{"formula": "Cs3Pu(PO4)2", "sg": "C2/m", "xc": "r2SCAN meta-GGA", "Pu atomic magnetic moment μ(Pu) [μB]": 4.43}
{"formula": "Al3AsSb2", "sg": "I-4m2", "case": "biaxial ε_∥ = -3.6%, (001) plane", "xc": "DFT (PBEsol)", "strain energy [meV per atom]": 20.85, "average in-plane normal stress (+ tensile, − compressive) [GPa]": -3.577}